Simulation summary

## BaMg3Zn2 (C2/m)
DFT-r2SCAN results
width of hyperbolic range: 0.00 eV
mean interband ε2 from 800 to 2500 nm: 40

## IrPdZn4 (C2/m)
DFT-r2SCAN results
width of hyperbolic range: 0.00 eV
mean interband ε2 from 800 to 2500 nm: 31

## Ca2MgNi4Ge3 (P-4m2)
DFT-r2SCAN results
width of hyperbolic range: 0.00 eV
mean interband ε2 from 800 to 2500 nm: 32

## BaPd2BiAs (P21/m)
DFT-r2SCAN results
width of hyperbolic range: 0.00 eV
mean interband ε2 from 800 to 2500 nm: 30

## SrCa2LaCu (P4/mmm)
DFT-r2SCAN results
width of hyperbolic range: 0.00 eV
mean interband ε2 from 800 to 2500 nm: 30

## Sc3RuIr2 (P-3m1)
DFT-r2SCAN results
width of hyperbolic range: 0.00 eV
mean interband ε2 from 800 to 2500 nm: 22

## Au3Ge2Sb2 (C2/m)
DFT-r2SCAN results
width of hyperbolic range: 0.00 eV
mean interband ε2 from 800 to 2500 nm: 45

## ScPt5 (C2/m)
DFT-r2SCAN results
width of hyperbolic range: 0.00 eV
mean interband ε2 from 800 to 2500 nm: 53

## MgPdSi (P21/c)
DFT-r2SCAN results
width of hyperbolic range: 0.00 eV
mean interband ε2 from 800 to 2500 nm: 37

## Cu6AgSn (P-6m2)
DFT-r2SCAN results
width of hyperbolic range: 0.00 eV
mean interband ε2 from 800 to 2500 nm: 48

## Zr4Rh (Cc)
DFT-r2SCAN results
width of hyperbolic range: 0.00 eV
mean interband ε2 from 800 to 2500 nm: 57

## Tm3Sb (P42/n)
r2SCAN+rVV10 results
width of hyperbolic range: 0.00 eV
mean interband ε2 from 800 to 2500 nm: 30